Q: What does PBEsol+DMFT give for Co4Ni3Ag (space group P2/m, No. 10)?
A: The electronic heat capacity coefficient γ is 180.16 mJ/(mol K²).